First-principles data

compound	space group	system	functional	remark	(+/0) level relative to the valence band maximum [eV]	(+/0) level's depth below the conduction band minimum [eV]
scandium sesquisulfide (Sc2S3)	P-1, #2	Zr_{Sc}, site multiplicity 2, Wyckoff letter i, coordinates 0.33, 0.84, 0.48	HSE06 hybrid DFT	further charges may be stable	2.01	0.22